Pt₂ScSi [Cmcm, #63] | r²SCAN | CV,m at 50 K 30.0 J/(mol K) | CV,m at 100 K 59.2 J/(mol K) | CV,m at 200 K 83.6 J/(mol K) | CV,m at 298 K 91.6 J/(mol K) | CV,m at 600 K 97.6 J/(mol K) | CV,m at 1000 K 98.8 J/(mol K)
BaIn2O4 [P21/m] | r²SCAN | CV,m at 50 K 29.4 J/(mol K) | CV,m at 100 K 70.0 J/(mol K) | CV,m at 200 K 122.5 J/(mol K) | CV,m at 298 K 145.6 J/(mol K) | CV,m at 600 K 166.6 J/(mol K) | CV,m at 1000 K 171.5 J/(mol K)
Sr2CoTaO6 [Fm-3m] | r2SCAN+U | CV,m at 50 K 32 J/(mol K) | CV,m at 100 K 87 J/(mol K) | CV,m at 200 K 158 J/(mol K) | CV,m at 298 K 194 J/(mol K) | CV,m at 600 K 232 J/(mol K) | CV,m at 1000 K 243 J/(mol K)
KMgP [P4/nmm] | r²SCAN | CV,m at 50 K 17.4 J/(mol K) | CV,m at 100 K 42.0 J/(mol K) | CV,m at 200 K 62.7 J/(mol K) | CV,m at 298 K 68.7 J/(mol K) | CV,m at 600 K 73.2 J/(mol K) | CV,m at 1000 K 74.4 J/(mol K)
NiHfCl6 [P-31c] | r2SCAN+U+rVV10 | CV,m at 50 K 57.6 J/(mol K) | CV,m at 100 K 119.2 J/(mol K) | CV,m at 200 K 169.6 J/(mol K) | CV,m at 298 K 184.8 J/(mol K) | CV,m at 600 K 196.0 J/(mol K) | CV,m at 1000 K 198.4 J/(mol K)
Ba2ScHO3 [I4mm] | r²SCAN | CV,m at 50 K 34.3 J/(mol K) | CV,m at 100 K 71.4 J/(mol K) | CV,m at 200 K 115.5 J/(mol K) | CV,m at 298 K 138.6 J/(mol K) | CV,m at 600 K 163.1 J/(mol K) | CV,m at 1000 K 170.1 J/(mol K)
Al₃GaO₆ [P-1, #2] | r²SCAN | CV,m at 50 K 8 J/(mol K) | CV,m at 100 K 41 J/(mol K) | CV,m at 200 K 114 J/(mol K) | CV,m at 298 K 164 J/(mol K) | CV,m at 600 K 221 J/(mol K) | CV,m at 1000 K 238 J/(mol K)
Al₈Mn₄La [I4/mmm, #139] | r²SCAN | CV,m at 50 K 42 J/(mol K) | CV,m at 100 K 148 J/(mol K) | CV,m at 200 K 257 J/(mol K) | CV,m at 298 K 291 J/(mol K) | CV,m at 600 K 316 J/(mol K) | CV,m at 1000 K 321 J/(mol K)